First-principles data

tetragonal ZnBeSi2N4 in I-4, #82, Li_Zn defect | r2SCAN with HSE06 band edges (remark: further charges may be stable) | zero-phonon line for electron capture in charge state 0 3.76 eV | E_rel (e⁻ capture at q = 0) 0.79 eV | average phonon energy ⟨ħω⟩ for electron trapping at a defect of charge 0 87 meV | Huang–Rhys factor (lower bound) for electron capture in the 0 charge state 9.1 | classical barrier for nonradiative electron capture in the 0 charge state 2.77 eV | emission peak energy for radiative electron capture in charge state 0 2.96 eV
ordered Hf0.5Zr0.5O2 in Pc, #7, La_Hf–F_O center, long-range-ordered alloy | r²SCAN | charge-state transition level (+/0) referenced to the VBM 0.02 eV | charge-state transition level (0/−) referenced to the VBM 4.43 eV | charge-state transition level (−/2−) referenced to the VBM 4.44 eV
BaMgO2 in P4/nmm, holes | r2SCAN + SOC | Seebeck coefficient (1e+18 cm⁻³ doping, 900 K) 859 uV/K | Seebeck coefficient (1e+19 cm⁻³ doping, 900 K) 660 uV/K | Seebeck coefficient (1e+20 cm⁻³ doping, 900 K) 462 uV/K | Seebeck coefficient (1e+21 cm⁻³ doping, 900 K) 263 uV/K
tetragonal NbVPt6 in P4/mmm, #123 | PBEsol | volume per atom 15.0 A^3/atom
orthorhombic Ti6Mn3TlIn2 in Cmmm, #65 | PBEsol (remark: doubtful: it relaxed to a cell whose proportions differ from the given one's by over 8%) | speed of sound (longitudinal, polycrystalline) 5.104 km s⁻¹ | transverse wave speed cT in a polycrystalline solid 2.625 km s⁻¹ | θD^el 349.2 K
trigonal Ba3MgIr2O9 in P-3m1, #164 | r²SCAN | maximum spin moment within an atomic sphere 0.78 μB
hexagonal ordered W0.5Mo0.5S2 in P-6m2, #187, Mo_i defect | r2SCAN+rVV10 with HSE06 band edges (remark: further charges may be stable) | charge-state transition level (3+/2+) referenced to the VBM 0.48 eV | charge-state transition level (3+/2+) under the CBM 0.89 eV
La3AuSi3 in Imm2 | r²SCAN | mean Bader charge on lanthanum atoms 1.38 e | mean Bader charge on gold atoms -1.43 e | mean Bader charge on silicon atoms -0.90 e